First-principles data

DFT (PBEsol) predicts that Al₇P₄Sb₃ (space group R3m) (remark: without LO-TO splitting) has an ω_max(Γ) of 443 cm⁻¹.
r2SCAN meta-GGA gives Nb₆V (space group C2/m) (remark: without LO-TO splitting) an ω_max(Γ) of 207 cm⁻¹.